Simulation summary

TlBa2FeO5 (space group Cmc2_1, No. 36) by r2SCAN+U => sizes of spin moments (with spin-orbit coupling, Fe) 3.68 μB
Fr2RbYbF6 (space group Fm-3m, No. 225) by DFT (r2SCAN) => sizes of spin moments (with spin-orbit coupling, Yb) 0.89 μB, net spin moment (with spin-orbit coupling) 0.92 μB per formula unit
PbGdAgS3 (space group C2/m, No. 12) by DFT (r2SCAN) => sizes of spin moments (with spin-orbit coupling, Gd) 6.93 μB
Y2FeAu (space group P4/mmm, No. 123) by DFT (r2SCAN) => sizes of spin moments (with spin-orbit coupling, Y) 0.19 μB, sizes of spin moments (with spin-orbit coupling, Fe) 2.75 μB
RhPt12In3 (space group P4/mmm, No. 123) by DFT (r2SCAN) => sizes of spin moments (with spin-orbit coupling, Rh) 0.83 μB, net spin moment (with spin-orbit coupling) 1.80 μB per formula unit
CuRuI6 (space group C2/m) by r2SCAN+U+rVV10 => sizes of spin moments (with spin-orbit coupling, Ru) 0.79 μB
Tl3AcPu2Se6 (space group C2/m, No. 12) by r2SCAN+rVV10 => sizes of spin moments (with spin-orbit coupling, Pu) 4.64 μB
Ti5CoSb3 (space group P6_3/mcm, No. 193) by DFT (r2SCAN) => sizes of spin moments (with spin-orbit coupling, Co) 1.45 μB